Simulation summary

1. CuIn2PS2 [Cm]: DFT-HSE06 cell volume per atom 23 Å³ per atom
2. Na2NiZr(P2O7)2 [P1]: r2SCAN+U E above hull 23 meV atom⁻¹, calculated density 3.42 g cm⁻³
3. Sb2TeSe2 [R-3m]: phonons at Γ and the response to a field (r2SCAN+rVV10) low-frequency dielectric constant used as input to AMSET 246.0, effective phonon energy for polar optical scattering 20 meV
4. HgBr2 [P-3m1]: r2SCAN+rVV10 monolayer thickness excluding van der Waals radii 3.20 angstrom, monolayer strain on release from the crystal -0.2 %, layer-to-layer distance in the crystal 6.24 angstrom, closest atomic contact between neighboring layers 3.84 angstrom
5. Ge4Se3S [P-1]: HSE06 + SOC intrinsic Seebeck coefficient along the direction of highest electrical conductivity at 900 K -516 μV K⁻¹, S (undoped, second-best conducting axis, 900 K) -447 μV K⁻¹, Seebeck coefficient S of the undoped material at 900 K along the principal axis of lowest conductivity -151 μV K⁻¹
6. Cu2Ir2Ca3Si4 [Immm]: DFT-r2SCAN Fermi-level density of states 0.30 per eV per atom
7. PtPdSc2 [Fm-3m]: DFT-r2SCAN ħω_p (intraband, unscreened) 6.07 eV, ħω of the lowest plasmon 11.01 eV, plasmonic figure of merit −ε′/ε″ at 633 nm 0.91, opaque-surface solar absorptance α_sol 37 %, visible transmittance T_vis at a film thickness of 10 nm 56 %, average imaginary part of the interband relative permittivity (800–2500 nm) 20
8. η2-AlCu(0 1 0) surface: DFT-r2SCAN vacuum work function 4.7 eV